Task: estimate the PBEsol result for BaZn4La (F-43m).
Answer: unit cell volume 519.1 Å³ and number of atoms in the cell 24

Q: What does HSE06 give for SiSe2 (P6322)?
A: The unit cell volume is 405.1 Å³ and the number of formula units Z is 4.

Task: estimate the HSE06+D3 result for GaTeI (Pnnm).
Answer: unit cell volume 392.9 Å³ and number of formula units Z 4

Task: estimate the r2SCAN result for Al8ZnIr2 (C2/m).
Answer: unit cell volume 337.3 Å³ and number of atoms in the cell 22

Task: estimate the SevenNet-l3i5 (machine-learned potential) result for AlGaAsP (I2_12_12_1).
Answer: unit cell volume 353.8 Å³ and number of formula units Z 4

Task: estimate the PBEsol result for AlGaNSb (P3m1).
Answer: unit cell volume (Z = 1) 71.67 Å³

Task: estimate the r2SCAN result for La2HoO4Cl (P4/mmm).
Answer: unit cell volume 145.2 Å³ and number of formula units Z 1

Q: What does r2SCAN+rVV10 give for Fe5AgSe2 (P4mm)?
A: The unit cell volume (Z = 6) is 832.8 Å³ and the volume per atom is 17.35 Å³.